Computed values

HfRh2Zn (Immm) was studied in SOGGA11, where its volume of the conventional unit cell equals 125.0 Å³, its number of formula units Z equals 2 and its volume per atom equals 15.63 Å³. C15 ZrFe2 (Fd-3m) was studied in revPBE, where its volume of the conventional unit cell (24 atoms) equals 355.0 Å³ and its volume per atom equals 14.79 Å³. Within r2SCAN+rVV10, TiSnS3 (R-3) is found to have a volume of the conventional unit cell (hexagonal axes, Z = 6) of 656.1 Å³. Within r2SCAN+rVV10, NaBiSe2 (R-3m) is found to have a volume of the unit cell (hexagonal axes, Z = 3) of 316.7 Å³. Within DFT-PBEsol, CsTlRuBr6 (I-4m2) is found to have a volume of the conventional unit cell (18 atoms) of 542.5 Å³. Au2SnS3 (Cc) was studied in DFT-PBEsol, where its cell volume V equals 547.0 Å³, its number of formula units Z equals 4 and its volume per atom equals 22.79 Å³. Within SevenNet-0 (machine-learned potential), Ge3Si2C (P3m1) (remark: doubtful: it relaxed to a cell whose proportions differ from the given one's by over 8%) is found to have a unit-cell volume of 104.9 Å³ and a number of atoms in the cell of 6. Within DFT-r2SCAN, Mg12In6Al (R-3) is found to have a cell volume V (hexagonal axes, Z = 3) of 1338 Å³ and a volume per atom of 23.48 Å³. Rb3ClBr2 (P-3m1) was studied in vdW-DF3-opt2, where its unit cell volume equals 230.3 Å³ and its number of formula units Z equals 1. Within DFT-r2SCAN, YbVO4 (I41/amd) is found to have a unit cell volume (Z = 4) of 309.4 Å³ and a volume per atom of 12.89 Å³. Within r2SCAN+rVV10, LiScIn2Cl6 (Fm-3m) is found to have a volume of the conventional unit cell (Z = 4) of 977.6 Å³. Within rMS-RPBEl, TiRu2Al5 (Pmmm) is found to have a unit cell volume (8 atoms) of 116.3 Å³. hexachlorobenzene (C6Cl6) was studied in r2SCAN+D4, where its cell volume V (Z = 2) equals 456.3 Å³ and its volume per atom equals 19.01 Å³. VPt (Pm-3m) was studied in MACE-MPA-0 (machine-learned potential), where its cell volume V (Z = 1) equals 30.11 Å³. Within r2SCAN+U, Cr5O12 (Pbcn) is found to have a unit cell volume (68 atoms) of 808.5 Å³. Within DFT-r2SCAN, ScCo2Al (Fm-3m) is found to have a unit cell volume (16 atoms) of 210.4 Å³. Within DFT-PBE, LaIrSi3 (I4mm) is found to have a unit cell volume (Z = 2) of 183.7 Å³. Within DFT-r2SCAN, Ba3Tc3As2O12 (P31m) is found to have a conventional cell volume of 289.0 Å³ and a number of atoms in the cell of 20. Within DFT-HSE06, Cu3TaSe2S2 (Cmm2) is found to have a volume of the conventional unit cell (Z = 2) of 363.0 Å³. Within LAK, CoTi (Pm-3m) is found to have a cell volume (Z = 1) of 28.34 Å³. Ag5Cu (P-3m1) was studied in DFT-PBEsol, where its cell volume equals 95.16 Å³ and its number of formula units Z equals 1. Within r2SCAN+rVV10, Tl2ZnSnTe4 (I-42m) is found to have a conventional cell volume (16 atoms) of 504.8 Å³. Nb3VCr2Co2 (Pmm2) was studied in DFT-r2SCAN, where its conventional cell volume equals 109.8 Å³, its number of formula units Z equals 1 and its volume per atom equals 13.72 Å³. Within CHGNet 0.3.0 (machine-learned potential), coloradoite (HgTe) is found to have a volume of the conventional unit cell (Z = 4) of 294.9 Å³. Within DFT (LDA), WMoSe2Te2 (P-6m2) is found to have a unit cell volume of 128.7 Å³ and a number of formula units Z of 1. CsLaFe4P4 (P4/mmm) was studied in DFT-r2SCAN, where its volume of the unit cell equals 193.2 Å³ and its number of formula units Z equals 1. Within GFN1-xTB (tight binding), Ge5Si3 (P3m1) is found to have a volume of the unit cell (8 atoms) of 187.6 Å³. InSnBi (Pnma) was studied in DFT-r2SCAN, where its cell volume (12 atoms) equals 352.6 Å³. Within r2SCAN+rVV10, AgZnBSe3 (Cc) is found to have a unit cell volume of 937.9 Å³ and a number of formula units Z of 8. NaBa2O6I (Fm-3m) was studied in MACE-MPA-0 (machine-learned potential), where its cell volume V (40 atoms) equals 607.4 Å³. Ga2AlP3 (I-4m2) was studied in PBE+D3(BJ), where its cell volume equals 244.0 Å³ and its number of formula units Z equals 2. Ti2CO (I4_1/amd) was studied in DFT-HSE06, where its unit cell volume equals 157.2 Å³, its number of formula units Z equals 4 and its volume per atom equals 9.828 Å³.